Simulation summary

Formula & Space group & Method & Remark & Result \\
\hline
Ga2CrO5 & P-1 & r²SCAN+U & - & cell volume 342.7 Å³; number of formula units Z 4 \\
Pt2Au & P63mc & DFT (r2SCAN) & - & cell volume 95.94 Å³; number of atoms in the cell 6 \\
GaInNAs & Pmn21 & MS1 & - & unit cell volume 151.9 Å³; number of formula units Z 2 \\
Hf4Tl2GaN2 & P-6m2 & DFT (r2SCAN) & - & unit cell volume 157.2 Å³; number of atoms in the cell 9 \\
AlCl2I & C2/m & rVV10 & - & conventional cell volume 527.4 Å³; number of formula units Z 4 \\
Zr2N & P-3m1 & OFR2 & - & volume of the conventional unit cell 48.41 Å³; number of formula units Z 1; volume per atom 16.14 Å³ \\
BrCl$_{2}$Lu$_{2}$P & P2/m & PBE+D3(BJ) & - & unit cell volume (12 atoms) 363.0 Å³ \\
MgPb$_{5}$Se$_{6}$ & R32 & DFT (r2SCAN) & - & volume of the unit cell (hexagonal axes) 1227 Å³; number of formula units Z 3 \\
Fe2Co3Ge & P-3m1 & hybrid DFT (HSE06) & - & unit cell volume (Z = 1) 70.55 Å³ \\
SrH2PbO2Br2 & Cm & DFT (PBEsol) & - & unit-cell volume 301.6 Å³; number of atoms in the cell 16; volume per atom 18.85 Å³ \\
O$_{2}$TeY$_{2}$ & I4/mmm & SevenNet-l3i5 (machine-learned potential) & - & cell volume 196.3 Å³; number of atoms in the cell 10 \\
SeTe$_{5}$Ti$_{2}$ & Pm & r²SCAN+D3(BJ) & - & unit-cell volume 207.7 Å³; number of formula units Z 1 \\
Bi$_{3}$O$_{2}$S$_{3}$ & C2/m & DFT (r2SCAN) & - & unit cell volume 667.5 Å³; number of atoms in the cell 32 \\
Mg2Hf4CN & P-3m1 & mBEEF & - & unit-cell volume 138.9 Å³; number of formula units Z 1 \\
NbFeH3 & Cmcm & DFT (r2SCAN) & - & volume of the conventional unit cell 146.4 Å³; number of formula units Z 4 \\
Al$_{2}$Ga$_{3}$In$_{3}$Sb$_{8}$ & R3m & DFT (r2SCAN) & - & cell volume V (hexagonal axes) 1505 Å³; number of atoms in the cell 48 \\
Mn2Al3 & P4132 & DFT (r2SCAN) & - & cell volume (Z = 4) 279.4 Å³ \\
Se$_{2}$Sn$_{2}$Te$_{3}$Zn$_{3}$ & C2/m & DFT (r2SCAN) & - & volume of the conventional unit cell 503.2 Å³; number of formula units Z 2 \\
O$_{3}$PbSn & C2/m & DFT (r2SCAN) & - & unit cell volume 311.3 Å³; number of formula units Z 4 \\
HgO$_{3}$Sr$_{2}$ & R$\bar{3}$m & SCAN+rVV10 & - & volume of the unit cell (hexagonal axes, Z = 3) 338.5 Å³; volume per atom 18.80 Å³ \\
CdS$_{2}$SeTeZn$_{3}$ & Cm & Stillinger-Weber (force field) & - & conventional cell volume 384.9 Å³; number of formula units Z 2 \\
orthorhombic BiSbSe$_{3}$ & - & r²SCAN+rVV10 & - & cell volume (20 atoms) 560.2 Å³ \\
zinc-blende ZnSe & F-43m & PET-OMat-S (machine-learned potential) & - & volume of the unit cell 189.1 Å³; number of formula units Z 4 \\
YInB2N4 & Cm & DFT (PBE) & - & unit cell volume 205.5 Å³; number of atoms in the cell 16 \\
Ba$_{2}$F$_{8}$Hf & Pnma & hybrid DFT (HSE06) & - & unit-cell volume 665.3 Å³; number of formula units Z 4 \\
Rb2LiRhBr6 & P-3m1 & r²SCAN+rVV10 & - & unit cell volume (10 atoms) 287.8 Å³ \\
Ti2FeNiIr2Ga2 & P-4m2 & DFT (r2SCAN) & - & unit cell volume 108.2 Å³; number of atoms in the cell 8 \\
MgZnPbCrO6 & R3 & PET-OMat-S (machine-learned potential) & doubtful: this method may have relaxed the cell to another structure than the given one & cell volume (hexagonal axes, Z = 3) 342.5 Å³ \\
IrSn & Pm$\bar{3}$m & OFR2 & - & unit-cell volume 34.35 Å³; number of formula units Z 1 \\
B$_{4}$Mn$_{3}$NiZn & Imm2 & DFT (r2SCAN) & - & cell volume V (Z = 2) 162.9 Å³ \\
S$_{2}$Se$_{2}$TaW & P$\bar{6}$m2 & DFT-LDA & - & unit cell volume (Z = 1) 113.1 Å³ \\
CInMoNb & P$\bar{3}$m1 & DFT (PBEsol) & - & unit-cell volume 119.2 Å³; number of atoms in the cell 8 \\